Simulation summary

Hf₃AgC₂ (P6₃/mmc, no. 194), He interstitial defect by r2SCAN -> binding energy of a single interstitial He atom -1.97 eV, volume change on inserting one He atom 5.2 Å^3, Δμ_tot of the cell upon incorporation of a single He atom -0.69 μB